Simulation summary

crystal	space group	method	remark	result
ZrSi2O6	C222	rigid-ion Morse (force field)	-	unit cell volume (18 atoms) 319.3 Å³
cubic lead titanate	#221	LDA	-	unit cell volume (5 atoms) 58.69 Å³
ZrTi3NbN5	#107	PBEsol	-	unit cell volume 202.9 Å³; number of atoms in the cell 20
ferroelectric LiTaO3	R3c	PBEsol	-	unit cell volume (hexagonal axes, 30 atoms) 315.8 Å³; volume per atom 10.53 Å³
Mg4Bi2Se	#123	PET-OMat-S (machine-learned potential)	-	unit cell volume 203.7 Å³; number of formula units Z 1
Ir3CuZn4	#63	PET-OMat-S (machine-learned potential)	-	unit cell volume (32 atoms) 440.8 Å³
Lu8Y7GaO24	P-3m1	r2SCAN	-	unit cell volume (40 atoms) 572.0 Å³
Rb2NaHgF6	Fm-3m	PET-MAD-S 1.6 (machine-learned potential)	-	unit cell volume 674.8 Å³; number of formula units Z 4
MoCu3Se4	P-43m	LDA	-	unit cell volume (Z = 1) 163.6 Å³
C5H11NO5	#9	r2SCAN+rVV10	-	unit cell volume 700.5 Å³; number of formula units Z 4
Li4Mn3FeAs4O16	#6	r2SCAN	not the ground state	unit cell volume 320.1 Å³; number of atoms in the cell 28
ThFe2Al	#51	r2SCAN	-	unit cell volume 145.4 Å³; number of formula units Z 2
Y2SiH	#63	r2SCAN	-	unit cell volume 317.1 Å³; number of formula units Z 4
InYAl2N4	#156	PBE	-	unit cell volume (Z = 1) 110.6 Å³; volume per atom 13.83 Å³
Zr20Ge13	#10	r2SCAN	-	unit cell volume 650.4 Å³; number of formula units Z 1
Li3Rh5Ir4	#44	PBE	-	unit cell volume (24 atoms) 328.1 Å³
ordered Mg0.5Cd0.5S	#160	r2SCAN	-	unit cell volume (hexagonal axes, 24 atoms) 576.7 Å³
Mo3Mn2FeB	#227	PBE	-	unit cell volume (112 atoms) 1397 Å³
LuNi2Al5	#71	MACE-MPA-0 (machine-learned potential)	-	unit cell volume 256.9 Å³; number of atoms in the cell 16
Ti3MoCo2Si3	#38	r2SCAN	-	unit cell volume 242.6 Å³; number of formula units Z 2
WMo2	Fmmm	PBEsol	-	unit cell volume 185.4 Å³; number of atoms in the cell 12; volume per atom 15.45 Å³
Sr2CrRuO6	R-3	PBE+U	-	unit cell volume (hexagonal axes, Z = 3) 362.4 Å³
IrAg3	#25	PET-OMat-S (machine-learned potential)	-	unit cell volume (4 atoms) 66.89 Å³; volume per atom 16.72 Å³
LuAcCl6	#51	r2SCAN+rVV10	-	unit cell volume (16 atoms) 403.0 Å³
Rb3LiO2	#224	r2SCAN	-	unit cell volume 274.1 Å³; number of formula units Z 2
Sr2HfTaO6	#123	PBEsol	-	unit cell volume (10 atoms) 133.7 Å³
Ag3BrI2	#44	PBEsol	-	unit cell volume 383.0 Å³; number of formula units Z 2
rubidium arsenate (Rb3AsO4)	#173	SevenNet-0 (machine-learned potential)	-	unit cell volume 431.0 Å³; number of atoms in the cell 16; volume per atom 26.94 Å³
Zr2TiVO8	I-42m	r2SCAN	-	unit cell volume 251.0 Å³; number of atoms in the cell 24; volume per atom 10.46 Å³
FeAs	P63/mmc	PBEsol	not the ground state	unit cell volume (Z = 2) 54.00 Å³
thallium molybdate (Tl2MoO4)	#5	r2SCAN	-	unit cell volume 546.3 Å³; number of atoms in the cell 28
Pb2TiZrO6	#38	PBEsol	-	unit cell volume 269.1 Å³; number of formula units Z 2